DFT results

Crystal	Symmetry	Case	Method	Remark	Result
ordered HfSn0.5Ge0.5O4	Immm, #71	-	DFT (r2SCAN)	-	a-axis length 6.245 Å; lattice parameter b 6.647 Å; lattice constant c 6.697 Å; volumetric mass density 8.080 g/cc; mean nearest-neighbour distance 1.970 Å
Na2SrV4O12	P4/nbm, #125	-	DFT (r2SCAN)	without LO-TO splitting	highest phonon wavenumber at q = 0 (without LO–TO splitting) 986 cm^-1
CuAu5Al4	Immm, #71	-	DFT (r2SCAN)	-	Vzz(Cu) -1.48 ×10²¹ V/m²; magnitude of e²qQ/h at the Cu site 7.89 MHz; highest Cu NQR frequency 4.06 MHz
CaMg2F6	C2/m	-	DFT (r2SCAN)	-	vibrational free energy at 50 K 55 meV/atom; vibrational free energy at 100 K 54 meV/atom; vibrational free energy at 200 K 43 meV/atom; vibrational free energy at 298 K 25 meV/atom; vibrational free energy at 600 K -70 meV/atom; vibrational free energy at 1000 K -253 meV/atom
CsSCN	Pnma, #62	substitutional F on the S site, in equilibrium with the phases into which the crystal would decompose	r2SCAN+rVV10 with HSE06 band edges	-	E_form (EF at midgap) 2.06 eV
CsRuSe2	C2/c	-	r2SCAN+rVV10 shifted to the HSE06 gap	-	refractive index n (λ → ∞) 2.97; high-frequency dielectric constant 8.81; 589 nm refractive index 3.21; long-wavelength Δn 0.827; birefringence at a wavelength of 589 nm 1.222; photon energy hν at the 1 per micron onset of direct absorption 1.25 eV
Rb4Au3Cd	Pmm2, #25	-	DFT (r2SCAN)	-	average Bader volume of Rb 32.6 Å^3; average Bader volume of Au 44.1 Å^3; average Bader volume of Cd 43.5 Å^3
CuCoZrS4	Imma, #74	-	r2SCAN+SOC	The undoped crystal's own electrons and holes change the coefficient by 10 μV/K or more up to 10¹⁸ per cm³ at 300 K, up to 10²⁰ at 600 K and up to 10²⁰ at 900 K, and the second set's often at heavier doping and lower temperature too. Those values, of which some even have their sign reversed, hang on the gap, and on giving electrons and holes the same relaxation time. r2SCAN usually makes a gap too narrow	thermopower S (undoped, T = 300 K) -54 μV/K; thermopower S (undoped, T = 600 K) -38 μV/K; thermopower S (undoped, T = 900 K) -36 μV/K
Se0.43S0.3As0.27 glass	-	-	r2SCAN+rVV10	a learned potential made the glass	harmonic cV at 100 K 0.251 J/g·K; harmonic cV at 150 K 0.305 J/g·K; harmonic cV at 200 K 0.335 J/g·K; harmonic cV at 250 K 0.353 J/g·K; harmonic cV at 300 K 0.363 J/g·K; harmonic cV at 400 K 0.374 J/g·K
SrBi4O6Br2	I4/mmm, #139	-	HSE06+D3(BJ)	-	formation energy per atom -1.50 eV/atom
CaW2O6	Pnma, #62	-	hybrid DFT (HSE06)	the magnetic order is undecided	total magnetic moment per atom 0.11 μ_B/atom
monoclinic MnSb2S4	C2/m	at 300 K	r2SCAN+rVV10	-	median free path ℓ of the phonons that carry heat 17 nm; median group velocity of heat-carrying phonons 1.9 km/s; median relaxation time τ of the heat carriers 8.3 ps
VPt2SSe5	Cm	sheet, 2 layers	rVV10	-	cleaving energy 0.50 J/m2
V3CoIr6	P2_1/m, #11	-	DFT (r2SCAN)	-	electronic density of states at the Fermi level N(EF) 0.57 per eV per atom
Ir(100)/WSi2N4 monolayer junction	-	-	r2SCAN+rVV10	-	unrelaxed work of adhesion 0.534 J/m2; interlayer spacing at the contact 3.185 Å; contact work function 5.743 eV; sheet-induced vacuum level shift -1.015 eV
TaPd6Sn	P4/mmm, #123	-	DFT (r2SCAN)	-	bulk elastic modulus 188 GPa
ordered TiPdIn0.5Al0.5	P-6m2, #187	-	DFT (r2SCAN)	-	ρλ along the worst axis 26.4 ×10⁻¹⁶ Ω m²
O-Si-N glass (36.4 at.% Si and 18.2 at.% N, balance O)	-	substitutional In on the Si site, mean over sites, Fermi level at the valence band's top, against tetragonal In and Si	DFT (r2SCAN)	the same calculation in HSE06 failed its lab check in oxides; a learned potential made the glass	defect formation energy E_f in the 0 charge state 6.07 eV; defect formation energy E_f in the -1 charge state 6.65 eV; defect formation energy E_f in the -2 charge state 11.20 eV
ZrCo4Rh	F-43m, #216	-	DFT (r2SCAN)	-	average Bader volume of Zr 12.5 Å^3; average Bader volume of Co 11.9 Å^3; average Bader volume of Rh 17.6 Å^3
SmAu2Ge2	I4/mmm	-	DFT (r2SCAN)	-	total magnetic moment per atom 1.15 μ_B/atom
KLiTlP	R3m, #160	-	DFT (LDA)	-	cell volume per atom 24.6 Å^3/atom
FeIr3	Pmmn, #59	-	DFT (r2SCAN)	-	cell volume per atom 13.8 Å^3/atom
HfZrC	Imma, #74	-	DFT (r2SCAN)	-	volumetric mass density 9.21 g/cc; energy above the convex hull of competing phases 12 meV/atom; crystal binding energy relative to isolated atoms 7.33 eV/atom; DOS(EF) 0.31 per eV per atom
Ga2B2N3Sb	R3m, #160	-	r2SCAN+rVV10	-	formation energy per atom -0.38 eV/atom
Nb2CuCS2	P3m1	-	hybrid DFT (HSE06)	without LO-TO splitting	highest phonon wavenumber at q = 0 (without LO–TO splitting) 646 cm^-1
Ni4ZnB	Immm, #71	-	DFT (r2SCAN)	-	cell volume per atom 10.2 Å^3/atom
CeOBr	P4/nmm, #129	-	r2SCAN+rVV10	-	mh (∥ ab) 11 m_0
Zr5Zn4Si4	I4/m	-	DFT (r2SCAN)	-	mean atoms-in-molecules (AIM) charge on Zr 1.25 e; mean atoms-in-molecules (AIM) charge on Zn -0.13 e; mean atoms-in-molecules (AIM) charge on Si -1.43 e
Fr3NdSb2O6	P-3m1	-	r2SCAN shifted to the HSE06 gap	4f levels left out	photon energy hν at the 1 per micron onset of direct absorption 3.95 eV; calculated absorption edge offset above Eg 0.07 eV; photon energy hν at the 10 per micron onset of direct absorption 4.20 eV; coefficient of direct absorption for 589 nm light 0.00 per μm; theoretical maximum power conversion efficiency of a 0.5 μm thick solar cell from direct absorption 0.0 %
(010) Ca3Bi2O7 surface	Cmc2_1, #36	top layer 4 O, then O	DFT (r2SCAN)	-	electron work function 4.72 eV
HgZnSe2	Pna21	Pm on Hg's site, in the growth that favours it most	r2SCAN+rVV10 with HSE06 band edges	-	formation energy (charge +1, Fermi level at VBM) 0.42 eV; formation energy (charge 0, Fermi level at VBM) 1.49 eV
SrSb2O6(10-12) [P-31m]/Ga2AsP(001) [P-4m2] [zincblende (100)] interface	-	-	r2SCAN+rVV10	-	minimum atom–atom distance between film and substrate 1.85 Å